DFT results

Q: What does r2SCAN+rVV10 give for Cs3Na3CdCl8 (R-3m)?
A: The distance to the next valence band is 0.00 eV.

Task: estimate the r2SCAN with HSE06 band edges result for Cl_O in bodieite (Bi2(SO4)(TeO3)2) (site 8f at 0.2 0.27 0.62, in the growth that favours it most) (remark: further charges may be stable).
Answer: formation energy with Fermi level in mid gap 1.38 eV

Q: What does r2SCAN+rVV10 give for R-3m RbYS2 (0001) on Fd-3m Ge (100)?
A: The work of separation is 0.396 J/m², the shortest distance across is 3.55 Å and the interface dipole is -3.29 eV.

Task: estimate the r2SCAN+rVV10 result for the copper(II) hexafluoroantimonate(100) surface (#2) (terminated by F over F).
Answer: calculated gap at face 1.23 eV

Q: What does r2SCAN+rVV10 give for I4/mmm Bi2O2Se (103) on Fm-3m PbSe (111)?
A: The work of separation is 0.36 J/m² and the shortest distance across is 2.46 Å.

Q: What does r2SCAN meta-GGA give for Cu3Zn13 (Amm2)?
A: The interband ε2 (3 eV) is 18 and the interband ε2 (5 eV) is 3.7.

Q: What does TM give for Ni2CrS4 (#121)?
A: The density of states within about 0.2 eV of the Fermi level is 0.890 states/eV per atom.

Q: What does DFT (PBEsol) give for Y6Cu6In2Ge (C2/m)?
A: The density of states within about 0.4 eV of the Fermi level is 0.702 states/eV per atom and the energy of mixing from Y2Cu2Ge and Y2Cu2In in the Cmmm structure is 7.672 meV/atom.

Q: What does r2SCAN meta-GGA give for Zr2RhZn (P4/mmm)?
A: The field gradient Vzz (Zr) is -0.47 ×10²¹ V/m², the field gradient's asymmetry (Zr) is 0.00, the quadrupole coupling size (Zr) is 1.98 MHz, the highest NQR line (Zr) is 0.594 MHz, the field gradient Vzz (Rh) is -6.13 ×10²¹ V/m² and the field gradient's asymmetry (Rh) is 0.00.

Q: What does DFT (PBEsol) give for WAu5 (#155)?
A: The phonon-limited resistivity at 300 K is 80.7 μΩ cm.

Q: What does r2SCAN meta-GGA give for post-perovskite calcium tin oxide?
A: The bulk over shear modulus is 1.91, the longitudinal sound speed is 6.71 km/s, the transverse sound speed is 3.73 km/s, the mean sound speed is 4.15 km/s, the Debye temperature is 537 K and the minimum lattice thermal conductivity is 1.5 W/(m K).
As measured, CaSnO3 (orthorhombic, Pnma) has a longitudinal speed of sound of 6.97 km/s (polycrystal) and a transverse speed of sound of 4.02 km/s (polycrystal).

Task: estimate the optB86b-vdW result for aluminum diboride (#191).
Answer: formation energy -0.06 eV per atom
Measurements on it find a formation enthalpy of -66.94 kJ/mol (298 K).